DFT results

With MACE-MPA-0 (machine-learned potential), we obtain for Ti3AuIn2 (P4/mmm) a formation enthalpy of -0.2 eV per atom.

Calculations on Cm2B4O9 (P-1) with r²SCAN yield a formation enthalpy of -3.0 eV per atom.

With r2SCAN+rVV10, we obtain for SrAgSBr (R3̄m) a formation enthalpy of -1.5 eV per atom.

Calculations on Sc₆Pd₄CuAg (I4/mmm) with r²SCAN yield a formation enthalpy of -0.7 eV per atom.

Calculations on Mg₃₀NiFeO₃₂ (P4/mmm) with r2SCAN+U yield a formation enthalpy of -2.9 eV per atom.

Calculations on OsTeS (P213) with r2SCANh yield a formation enthalpy of -0.3 eV per atom.

With HSE, we obtain for MgHg2S3 (Cmc21) a formation enthalpy of -0.7 eV per atom.

Calculations on AlSCl₇ (Pc) with r2SCAN+rVV10 yield a formation enthalpy of -1.1 eV per atom.

With r2SCAN+rVV10, we obtain for SnGeSe2 (Pmc21) a formation enthalpy of -0.3 eV per atom.

With GGA-PBEsol, we obtain for Sc₄Pd₂Al (R3̄m) a formation enthalpy of -0.6 eV per atom.

Calculations on Ca₆PdIn₃ (P2₁/m) with r²SCAN yield a formation enthalpy of -0.5 eV per atom.

Calculations on CsIn4I5 (I4/m) with WC (remark: doubtful: it includes the strain energy of another functional's geometry) yield a formation enthalpy of -0.7 eV per atom.

With r²SCAN, we obtain for Cu₇Be₆ (R3̄m) a formation enthalpy of -0.1 eV per atom.

With rev-vdW-DF2, we obtain for TaSn₃S₃Se₅ (Pm) a formation enthalpy of -0.5 eV per atom.

With r2SCAN+rVV10+SOC, we obtain for CaCuAl₄Ge₂ (R3̄m) a formation enthalpy of -0.4 eV per atom.

Calculations on RuRhCdSn (F4̄3m) with HSE yield a formation enthalpy of -0.3 eV per atom.

With r²SCAN, we obtain for Ca₂MgPd₂ (Immm) a formation enthalpy of -0.7 eV per atom.

Calculations on YNi₃Be₂ (P6/mmm) with r²SCAN yield a formation enthalpy of -0.5 eV per atom.

Calculations on Ba₆SbB₃S₁₂ (P2₁/c) with GGA-PBE yield a formation enthalpy of -1.4 eV per atom.

With SCAN, we obtain for C15 TaV₂ (Fd3̄m) a formation enthalpy of -0.1 eV per atom.

Calculations on AcSI (R3̄m) with r2SCAN+rVV10 yield a formation enthalpy of -2.3 eV per atom.

Calculations on Ca₄NiAu₇ (Pm) with r²SCAN yield a formation enthalpy of -0.7 eV per atom.

With r²SCAN, we obtain for Pd₅Zn₂Al (I4/mmm) a formation enthalpy of -0.6 eV per atom.

Calculations on Na2AcPuO6 (P21/c) with r2SCAN+U yield a formation enthalpy of -2.6 eV per atom.

With r2SCAN+rVV10, we obtain for LaBiS3 (P21/c) a formation enthalpy of -1.4 eV per atom.

Calculations on Mg₃Cd₅Se₁₆ (P1) with r2SCAN+rVV10 yield a formation enthalpy of -0.7 eV per atom.

With SOGGA11, we obtain for Cu₄MnTe₃Se (Cm) (remark: doubtful: it includes the strain energy of another functional's geometry) a formation enthalpy of -0.2 eV per atom.

Calculations on La₃Ni₄Ge₂Si₂ (Immm) with r²SCAN yield a formation enthalpy of -0.8 eV per atom.

Calculations on K₂GaNpO₆ (Fm3̄m) with r²SCAN yield a formation enthalpy of -2.3 eV per atom.

With r2SCAN+rVV10, we obtain for Hg2CrTa2S6 (C2/m) a formation enthalpy of -0.9 eV per atom.

With r²SCAN, we obtain for Sc₅Mg (P4/mmm) a formation enthalpy of 0.0 eV per atom.

With r²SCAN, we obtain for Sc₂HfZn₈ (C2/m) a formation enthalpy of -0.3 eV per atom.